Computed values

Task: estimate the r2SCAN+U result for BMnNa3O7P (P21/m, No. 11).
Answer: volume of the unit cell 307.1 Å³ and number of formula units Z 2

Q: What does PET-OMAD-S (machine-learned potential) give for K3O8Ta (I-42m, No. 121)?
A: The unit cell volume is 359.3 Å³, the number of atoms in the cell is 24 and the volume per atom is 14.97 Å³.